First-principles data

According to r2SCAN, CaNiIr (Imma) has a hull distance of 20 meV atom⁻¹, a cohesive energy (E_coh) of 5.02 eV atom⁻¹, a DOS at E_F of 0.65 per eV per atom, a Sommerfeld parameter γ from the bare DOS at E_F of 4.59 mJ/(mol K²), a calculated density of 9.84 g/cm^3 and a DFT+SOC formation energy of -0.398 eV atom⁻¹.